{"compound": "film of Pb(111) on β-gallia-type Al2O3(100)", "method": "r²SCAN+rVV10 with HSE06 band edges", "electron barrier [eV]": 2.47}